DFT results

Within DFT (PBEsol), ordered Nb0.6Ta0.4N in Cm is found to have a volume of 10.6 Å3/atom. As4Na2Ra in C2/c was studied in r²SCAN+rVV10, where its energy above the ground-state hull equals 58 meV per atom, its cohesive energy per atom equals 2.93 eV/atom, its mass density equals 5.03 g/cm³ and its formation energy with SOC equals -0.624 eV/atom. Within AM05, CsF6Os in R-3m (+1% strain applied along the [1-100] axis) is found to have a magnetization M of 0.38 Bohr magnetons per atom. Within r2SCAN meta-GGA, GaIr2SbTa2 in I-42d is found to have an ω_max of 236 1/cm, a frequency of the uppermost LO branch as q → 0 of 236 1/cm, a first moment of the normalized phonon density of states of 158 1/cm, a Debye characteristic temperature from the first moment of the phonon spectrum of 304 K, a largest phonon band gap of 0 1/cm and a zero-point vibrational energy of 29.4 meV per atom. Rh3Cu2Sb in P-3m1 was studied in r2SCAN meta-GGA, where its n(Sb 5p) per atom summed over filled states equals 3.1 and its antimony 5p band centre (filled states only, Fermi level at zero) equals -5.12 eV. C3Sb4Sc10 in I4/mmm was studied in r2SCAN meta-GGA, where its product of resistivity and electron mean free path along the least favourable axis equals 47.7 ×10⁻¹⁶ Ω m². Within r2SCAN meta-GGA, monetite (CaHO4P) in P1 is found to have a calculated band-gap energy of 6.22 eV. Ba2Sr2AsPH2 in P21 was studied in DD-RSH-CAM with spin-orbit coupling, where its calculated smallest vertical gap relative to the band gap Eg, both from DD-RSH-CAM equals 0.15 eV.